Computed values

Calculations on orthorhombic Ba2CeInSe5 [#36] with r²SCAN+rVV10 yield a cell volume of 1102 Å³ and a number of formula units Z of 4.
Calculations on Ruddlesden-Popper Rb3Cd2Cl7 with DFT-LDA yield a cell volume (Z = 2) of 668.6 Å³.
Calculations on tetragonal Pt2AuZn3 [#123] with PET-OMAD-S (machine-learned potential) yield a cell volume (6 atoms) of 86.31 Å³.
Calculations on monoclinic K2Al2S3Te [#5] with GGA-PBEsol yield a cell volume (16 atoms) of 440.3 Å³ and a volume per atom of 27.52 Å³.
With PET-MAD-S 1.6 (machine-learned potential), we obtain for wurtzite magnesium telluride a cell volume (Z = 2) of 135.3 Å³.
Calculations on PdPtNi6 [P4/mmm] with optB88-vdW yield a cell volume (8 atoms) of 96.92 Å³.
With PET-OMAD-S (machine-learned potential), we obtain for tetragonal Pt2AgGa [#123] a cell volume (4 atoms) of 60.31 Å³.
Calculations on Zr3Fe4In [C2/m] with r²SCAN yield a cell volume of 245.8 Å³, a number of atoms in the cell of 16 and a volume per atom of 15.36 Å³.
With GGA-PBE, we obtain for tetragonal RbSnBr2I [#123] a cell volume of 216.3 Å³, a number of atoms in the cell of 5 and a volume per atom of 43.27 Å³.
With PET-OMat-S (machine-learned potential), we obtain for Cu2GaAlTe4 [I-4] a cell volume (16 atoms) of 449.5 Å³.
With RPBE, we obtain for cubic PtCuAl [#216] a cell volume of 196.7 Å³, a number of atoms in the cell of 12 and a volume per atom of 16.39 Å³.
Calculations on trigonal Hf2Ti2As [#164] with HSEsol yield a cell volume (5 atoms) of 96.42 Å³ and a volume per atom of 19.28 Å³.
With r²SCAN, we obtain for rhombohedral Ba6V2W2O17 [#160] a cell volume (hexagonal axes) of 1231 Å³, a number of atoms in the cell of 81 and a volume per atom of 15.20 Å³.
Calculations on cubic HgRhNiIn [#216] with r²SCAN yield a cell volume of 254.8 Å³ and a number of formula units Z of 4.
With r²SCAN, we obtain for rhombohedral Cs2CaPd3F12 [#166] a cell volume (hexagonal axes) of 969.8 Å³ and a number of atoms in the cell of 54.
With SevenNet-0 (machine-learned potential), we obtain for orthorhombic Cs2ZnO2 [#72] a cell volume of 471.5 Å³ and a number of atoms in the cell of 20.
Calculations on Co2Pd9Cu [P4/mmm] with r²SCAN yield a cell volume of 170.6 Å³ and a number of atoms in the cell of 12.
With r²SCAN, we obtain for CaBeGe [P-6m2] a cell volume of 58.44 Å³, a number of atoms in the cell of 3 and a volume per atom of 19.48 Å³.
With r²SCAN+rVV10, we obtain for trigonal MgAl3As3Te [#156] a cell volume of 198.9 Å³, a number of formula units Z of 1 and a volume per atom of 24.86 Å³.
With rev-vdW-DF2, we obtain for orthorhombic WMoS4 [#38] a cell volume of 218.5 Å³ and a number of formula units Z of 2.
Calculations on trigonal HfZr2S4Se2 [#164] with r²SCAN+D3(BJ) yield a cell volume (Z = 1) of 211.6 Å³.
Calculations on WP [P-6m2] with PET-OMAD-S (machine-learned potential) yield a cell volume (2 atoms) of 28.49 Å³.
With PBE+U, we obtain for cubic FeZnMn4O8 [#216] a cell volume (56 atoms) of 637.8 Å³.
Calculations on tetragonal GeTeS [#81] with r²SCAN+rVV10 yield a cell volume of 342.4 Å³ and a number of atoms in the cell of 12.
Calculations on trigonal SiGe [#156] with Tersoff (force field) yield a cell volume of 212.7 Å³ and a number of atoms in the cell of 10.
Calculations on hexagonal cadmium sulphide with GGA-PBE yield a cell volume (4 atoms) of 104.1 Å³ and a volume per atom of 26.04 Å³.
Calculations on hexagonal Zr3CN2 [#189] with TM yield a cell volume (6 atoms) of 75.87 Å³.
Calculations on monoclinic BaAs2Bi [#12] with HISS yield a cell volume of 503.2 Å³ and a number of formula units Z of 4.
Calculations on PbMgZr2O6 [R3m] with SevenNet-0 (machine-learned potential) yield a cell volume (hexagonal axes, 30 atoms) of 452.5 Å³.
Calculations on monoclinic Au2Ni2In2BiSb [#6] with GGA-PBEsol yield a cell volume of 161.1 Å³, a number of atoms in the cell of 8 and a volume per atom of 20.14 Å³.
Calculations on TaReTe4 [P-6m2] with rev-vdW-DF2 yield a cell volume (Z = 1) of 156.5 Å³.
With r²SCAN, we obtain for SrFe2As2 [I4/mmm] a cell volume of 199.8 Å³ and a number of atoms in the cell of 10.